Cr5Si3 (P63/mcm) / GGA-PBEsol / magnetic moment per formula unit 0.00 μB
monoclinic MnLaOTe2 (C2/m) / r²SCAN / magnetic moment per formula unit 4.14 μB
TlTa2Se4 (Imm2) / r²SCAN / magnetic moment per formula unit 0.00 μB
tetragonal Al3AgAs2Se2 (P-4m2) / r²SCAN / magnetic moment per formula unit 0.00 μB
Al(HF2)F2 (R3) / r²SCAN / magnetic moment per formula unit 0.00 μB
hexagonal Pd3RhSi2 (P-62m) / r²SCAN / magnetic moment per formula unit 0.00 μB
rhombohedral Ti9Sc8ZnN18 (R3m) / r²SCAN / magnetic moment per formula unit 0.00 μB
tetragonal MgKSb (P4/nmm) / HSEsol / magnetic moment per formula unit 0.00 μB
monoclinic Li8Sb2O9 (C2/m) / r²SCAN / magnetic moment per formula unit 0.00 μB
Ni3GeO5 (P21/c) / r2SCAN+U / magnetic moment per formula unit 0.00 μB
orthorhombic HfPdBaS3 (Cmcm) / r²SCAN / magnetic moment per formula unit 0.00 μB
K2FeNiF6 (Pbam) / PBE+U / magnetic moment per formula unit 0.00 μB
tetragonal MnZn2P2O9 (I4cm) / r²SCAN (remark: another spin order may be lower) / magnetic moment per formula unit 3.00 μB
Pd4CoNi (P4/nmm) / r²SCAN (remark: another spin order may be lower) / magnetic moment per formula unit 4.40 μB
YAuS2 (R-3m) / r²SCAN / magnetic moment per formula unit 0.00 μB
tetragonal Sn2Ni4K (I4/mcm) / GGA-PBE / magnetic moment per formula unit 0.00 μB
monoclinic Sn2CdAs2 (C2) / r2SCAN+rVV10 / magnetic moment per formula unit 0.00 μB
monoclinic Cu2Nd4O7 (C2/m) / r2SCAN+U+rVV10 (remark: 4f moments left out) / magnetic moment per formula unit 0.00 μB
monoclinic TiScNa2O4 (P2/m) / PBEsol+SOC (remark: another spin order may be lower) / magnetic moment per formula unit 0.98 μB
triclinic Ca4GeN4 (P-1) / r²SCAN / magnetic moment per formula unit 0.00 μB
BaSrCaRuO6 (F-43m) / PBEsol+SOC (remark: not the ground state) / magnetic moment per formula unit 1.88 μB
Na2Ca3Al8Te16 (P222) / r²SCAN / magnetic moment per formula unit 0.00 μB
MnCrO4 (Pc) / r2SCAN+U / magnetic moment per formula unit 5.00 μB
triclinic C6H12O8·H2O (P-1) / r2SCAN+rVV10 / magnetic moment per formula unit 0.00 μB
YSnSbO6 (P321) / HSE / magnetic moment per formula unit 0.00 μB
Zr27Ti26MoC54 (P-1) / r²SCAN / magnetic moment per formula unit 0.00 μB
Bi4CrS7 (C2/m) / r²SCAN / magnetic moment per formula unit 4.00 μB
trigonal Pb2Nb2Zr2C3 (P-3m1) / r²SCAN / magnetic moment per formula unit 0.00 μB
LiLa2In (Fm-3m) / r²SCAN / magnetic moment per formula unit 0.00 μB
tetragonal Pd2BaSb2 (I4/mmm) / r²SCAN / magnetic moment per formula unit 0.00 μB
cubic Mo3Mg2C (P4132) / GGA-PBEsol / magnetic moment per formula unit 0.00 μB
LiYSc2Te4 (I4/mmm) / r2SCAN+rVV10 / magnetic moment per formula unit 0.00 μB